Calculated properties

Ag2CaGeS4 (I222)
functional: DFT-r2SCAN
unit-cell volume (Z = 2): 350.4 Å³
volume per atom: 21.90 Å³

Ca5Al2Sb6 (Pbam)
functional: r²SCAN+rVV10
unit-cell volume (26 atoms): 751.7 Å³

Hf2LaKO6 (Fm-3m, No. 225)
functional: DFT-PBE
unit-cell volume (40 atoms): 562.7 Å³

Co2Y2I (P63/mmc, No. 194)
functional: DFT-r2SCAN
unit-cell volume: 234.2 Å³
number of formula units Z: 2